Calculated properties

compound & symmetry & method & computed direct band gap [eV] & computed band gap in the presence of spin-orbit coupling [eV] & computed lowest direct energy gap with spin–orbit effects [eV] \\
\hline
PbTeF6 & P21/c & HSE06 & 6.08 & 5.57 & 5.58 \\